rVV10 predicts that laitakarite (Bi$_4$Se$_3$) has a unit cell volume (hexagonal axes) of 669.5 Å³, a number of formula units Z of 3 and a volume per atom of 31.88 Å³.